Calculated properties

Q: What does r2SCAN meta-GGA give for TiW5 in Cmmm?
A: The Ti 3d orbital occupancy per atom is 2.9, the mean energy of the filled titanium 3d states measured from the Fermi level is -1.73 eV, the W 5d orbital occupancy per atom is 5.0 and the mean energy of the filled tungsten 5d states measured from the Fermi level is -2.53 eV.